Computed values

Compound, Space group, Method, Bulk over shear modulus, Longitudinal sound speed [km/s], Transverse sound speed [km/s], Mean sound speed [km/s], Debye temperature [K], Minimum lattice thermal conductivity [W/(m K)]
tetragonal InMoSbO6, "P4_2nm, no. 102", r2SCAN, 2.35, 7.09, 3.70, 4.14, 538, 1.5
triclinic SrV3(BO3)4, "P1, no. 1", r²SCAN+U, 2.48, 8.08, 4.14, 4.63, 638, 1.9